{"formula": "Fe₃Ta₂Si", "sg": "P6₃/mmc, no. 194", "xc": "r²SCAN", "incompressibility [GPa]": 200}
{"formula": "Ag₂IrY₃", "sg": "Cmmm, no. 65", "xc": "r²SCAN", "incompressibility [GPa]": 87}